Simulation summary

Formula & Space group & Method & Mean Bader atomic volume of zirconium [Å^3] & Mean Bader atomic volume of silver [Å^3] & Mean Bader atomic volume of indium [Å^3] \\
\hline
Zr4AgIn5 & P4/mmm & r²SCAN & 18.4 & 19.7 & 24.3 \\